Formula  Symmetry  System  expt.  Functional  Remark  Result
C₅H₈N₂O₃  P2₁, No. 4  -  -  r²SCAN+rVV10  -  hole effective mass along b 4.1 m_e; hole mass 16° off [10−1] 5.6 m_e; hole mass 19° off [101] 12 m_e
Sr2HfSnO6  P21/c  holes  -  r²SCAN with spin–orbit coupling  -  900 K Seebeck coefficient when doped to 1e+18 carriers per cubic centimeter 879 uV/K; 900 K Seebeck coefficient when doped to 1e+19 carriers per cubic centimeter 681 uV/K; 900 K Seebeck coefficient when doped to 1e+20 carriers per cubic centimeter 483 uV/K; 900 K Seebeck coefficient when doped to 1e+21 carriers per cubic centimeter 286 uV/K
K₄P₂PtS₈  P-1, No. 2  -  -  r²SCAN+rVV10 shifted to the HSE06 gap  -  589 nm refractive index along an indicatrix axis inclined at 38° to a 2.05; n(589 nm) at 47° from the b axis 2.07; RI at 589 nm (40° from the c axis) 2.30
YRh3SiB  P-6m2  -  -  r²SCAN  -  reflectance at a wavelength of 450 nm 48 %; reflectance at a wavelength of 550 nm 61 %; reflectance at a wavelength of 633 nm 62 %; reflectance at a wavelength of 650 nm 62 %
GeO₃Ru  C2/c, No. 15  -  -  r²SCAN  -  V/N 11 Å^3/atom
MoN₃Tb  I4₁, No. 80  temperature: 300  -  Boltzmann equation in r²SCAN  -  directionally averaged lattice contribution to the thermal conductivity at 300 K (DFT, r2SCAN) 1.46 W/m-K; smallest eigenvalue of the κL tensor at 300 K (r2SCAN-BTE) 1.41 W/m-K; ratio of maximum to minimum directional lattice thermal conductivity at 300 K from the Boltzmann transport equation with the r2SCAN functional 1.10; average frequency-normalised phonon broadening at 300 K at the r2SCAN level 3.2 %; Wigner coherence term as a fraction of the total lattice thermal conductivity at 300 K (r2SCAN, Boltzmann transport) 47.75 %
AgCa₂Zn  P4/mmm, No. 123  -  -  r²SCAN  -  real dielectric function ε1(633 nm) -3.2; ε2 at 633 nm 5.5
OTi₂Zr  Cmmm, No. 65  spin-orbit: if heavy  -  r²SCAN  -  r2SCAN logarithmically averaged phonon energy ħω_log, with the spin-orbit coupling correction if any 25.9 meV; product λ⟨ω²⟩ of EPC constant and mean square phonon frequency in r2SCAN, with any SOC correction 286 meV²
Ba3Bi(BO3)3  R-3  -  -  r²SCAN  -  compression modulus 75 GPa
Ba2SrAg  P4mm  -  -  PBEsol  -  lowest optical phonon frequency at Γ (imaginary shown as negative) 35.59 cm⁻¹; phonon contribution to the basal-plane electrical resistivity at 300 K 61.12 uOhm cm; ρph(300 K) along c 61.92 uOhm cm; EPC constant λ 0.397; mean free path le of conduction electrons at 300 K 5.407 nm
N₃WY  Pnma, No. 62  -  -  HSE06  -  calculated electronic band gap 3.1 eV
amorphous Zr36La26Si26Ti12 oxide  -  -  -  r²SCAN+rVV10  a learned potential made the glass  electronic dielectric constant 3.94; ε(0) 18.3
Ru4Al3Ge  Pmmm  -  -  r²SCAN  -  imaginary part of the dielectric constant due to interband transitions at 0.5 eV 19; imaginary part of the dielectric constant due to interband transitions at 0.75 eV 5.9; imaginary part of the dielectric constant due to interband transitions at 1 eV 3.1; imaginary part of the dielectric constant due to interband transitions at 1.25 eV 2.1; imaginary part of the dielectric constant due to interband transitions at 1.5 eV 1.6; imaginary part of the dielectric constant due to interband transitions at 2 eV 3.6
B₂MgRh₂  I4/mmm, No. 139  -  -  r²SCAN  -  modulus of rigidity 92.8 GPa; Young's modulus 242 GPa; Poisson coefficient 0.30; density 7.21 g cm⁻³; bulk modulus (K) 202 GPa; universal elastic anisotropy index 0.84
AlCu₃Y₂  Cm, No. 8  -  -  PBEsol  -  lowest optical phonon frequency at Γ (imaginary shown as negative) 99.40 cm⁻¹; EPC constant λ 0.535; mean free path le of conduction electrons at 300 K 3.732 nm
BF₃Mg₃O₃  P6₃/m, No. 176  -  BF3Mg3O3 (phase not stated): refractive index 1.5086 (at 589 nm, middle principal value), refractive index 1.4858 (at 589 nm, least principal value)  r²SCAN shifted to the HSE06 gap  -  n(E ⊥ c) at 589 nm 1.51; index of refraction for c-polarized light (589 nm) 1.48